Calculated properties

Compound  Space group  Case  Theory  Computed band gap [eV]
KAgPaSe3  Cmcm, no. 63  -  hybrid DFT (HSE06)  2.40
Ca4Nb2O9  P21/c  -  hybrid DFT (HSE06)  4.61
Cs3InV2O8  P-3m1, no. 164  -  hybrid DFT (HSE06)  5.06
C2F4  P21/c  at 6 GPa  HSE06+D3  6.99
CsCuWS4  P21/m  -  r²SCAN+rVV10  1.66
Sc2GaP  Cmcm, no. 63  -  DFT (PBEsol)  0.00
AgAlSiTe4  I-4, no. 82  -  hybrid DFT (HSE06)  1.92
RbGeTe2  I4/mcm, no. 140  -  MS1  0.00
ZnPbAsSb  Cc, no. 9  on the lattice of ZnSnAsSb  r²SCAN+SOC  0.00
YbCrSb  P4/nmm  -  hybrid DFT (HSE06)  0.00
Sr2Bi3RuO12  P-1, no. 2  -  hybrid DFT (HSE06)  1.29
B2AsP  Pmn21, no. 31  -  hybrid DFT (HSE06)  1.77